Computed values

With r2SCAN, we obtain for YMgPt<sub>2</sub>Zn<sub>2</sub> (space group P-3m1) an average Bader volume per Y atom of 15.3 Å³, an average Bader volume per Mg atom of 5.7 Å³, an average Bader volume per Pt atom of 28.3 Å³ and an average Bader volume per Zn atom of 15.0 Å³. With r2SCAN, we obtain for SrNi<sub>2</sub>Al<sub>9</sub> (space group I4<sub>1</sub>/amd) an average Bader volume per Sr atom of 18.2 Å³, an average Bader volume per Ni atom of 23.6 Å³ and an average Bader volume per Al atom of 14.5 Å³. With r2SCAN+rVV10, we obtain for ScTeS (space group Cmcm) an average Bader volume per Sc atom of 10.9 Å³, an average Bader volume per Te atom of 35.3 Å³ and an average Bader volume per S atom of 28.6 Å³. With r2SCAN, we obtain for Cu<sub>2</sub>ZrTe<sub>2</sub>Se (space group C2/m) an average Bader volume per Cu atom of 14.9 Å³, an average Bader volume per Zr atom of 14.6 Å³, an average Bader volume per Te atom of 35.0 Å³ and an average Bader volume per Se atom of 31.0 Å³. Calculations on Zr<sub>2</sub>Rh<sub>4</sub>Ir<sub>2</sub>B (space group I4/mmm) with r2SCAN yield an average Bader volume per Zr atom of 11.9 Å³, an average Bader volume per Rh atom of 15.9 Å³, an average Bader volume per Ir atom of 18.4 Å³ and an average Bader volume per B atom of 5.5 Å³. With r2SCAN, we obtain for Zr<sub>2</sub>NiOsBi<sub>2</sub> (space group I-42d) an average Bader volume per Zr atom of 15.6 Å³, an average Bader volume per Ni atom of 17.3 Å³, an average Bader volume per Os atom of 25.1 Å³ and an average Bader volume per Bi atom of 27.3 Å³. Calculations on AgCrHfSe4 (space group Imma) with r2SCAN yield an average Bader volume per Ag atom of 23.0 Å³, an average Bader volume per Cr atom of 11.2 Å³, an average Bader volume per Hf atom of 13.4 Å³ and an average Bader volume per Se atom of 29.4 Å³. Calculations on VO(SO<sub>4</sub>)·6H<sub>2</sub>O (space group P-1) with r2SCAN+U+rVV10 yield an average Bader volume per V atom of 7.3 Å³, an average Bader volume per H atom of 1.6 Å³, an average Bader volume per S atom of 3.6 Å³ and an average Bader volume per O atom of 16.9 Å³. With r2SCAN, we obtain for MgNi<sub>14</sub>Cu (space group Amm2) an average Bader volume per Mg atom of 4.6 Å³, an average Bader volume per Ni atom of 11.2 Å³ and an average Bader volume per Cu atom of 11.9 Å³. Calculations on CuAmOTe (space group P4/nmm) with r2SCAN yield an average Bader volume per Cu atom of 14.3 Å³, an average Bader volume per Am atom of 19.7 Å³, an average Bader volume per O atom of 12.6 Å³ and an average Bader volume per Te atom of 32.2 Å³. Calculations on Nb2V3Mn (space group R-3m) with r2SCAN yield an average Bader volume per Nb atom of 16.3 Å³, an average Bader volume per V atom of 12.9 Å³ and an average Bader volume per Mn atom of 16.4 Å³. With r2SCAN+rVV10, we obtain for CaIn2Sb (space group I-4m2) an average Bader volume per Ca atom of 14.6 Å³, an average Bader volume per In atom of 27.9 Å³ and an average Bader volume per Sb atom of 35.1 Å³.